DFT results

r²SCAN+rVV10 predicts that SrSnC (P4/nmm) has a volume of 22.9 Å³ per atom.
DFT-HSE06 predicts that the (O_As–O_As) defect complex in AlAs (aluminium arsenide) (remark: the host may rearrange around O_As–O_As(0)) has a binding energy (positive = bound) for O_As× + O_As× ⇌ (O_As-O_As)× of 1.71 eV.
DFT-r2SCAN predicts that Sc2Al (P63/mmc) (remark: the magnetic order is undecided) has a net spin moment of 0.26 Bohr magnetons per atom.
DFT-r2SCAN predicts that ordered MgGa0.5Al0.5 (P4/mmm) has an interband imaginary permittivity ε″ at 0.5 eV of 54, an interband imaginary permittivity ε″ at 0.75 eV of 25, an interband imaginary permittivity ε″ at 1 eV of 18, an interband imaginary permittivity ε″ at 1.25 eV of 23, an interband imaginary permittivity ε″ at 1.5 eV of 37 and an interband imaginary permittivity ε″ at 2 eV of 34.